r2SCAN+rVV10 run on stack of two Na2Sn(OH)6 monolayers finished: work of adhesion (W_ad) = 0.425 J m⁻², shear stiffness K_s = 99.2 GPa/nm, spacing between the closest atomic planes of the two layers = 0.736 Å
DFT-r2SCAN run on Ba2MgAl7 (P-4m2) finished: intrinsic resistivity at 300 K = 23.8 μΩ-cm
DFT-r2SCAN run on rhombohedral GaRhF6 (#148) finished: K/G = 1.25, speed of longitudinal sound waves = 4.66 km/s, shear wave velocity = 2.90 km/s, average elastic wave velocity v_m = 3.20 km/s, θ_D = 420 K, κ_L,min = 1.1 W/(m K)
DFT-r2SCAN run on LaCuAg2 (C2/c) finished: lightness in the CIE L*a*b* color space = 76, a* = 0.00, CIELAB b* = 6, chroma C* = 6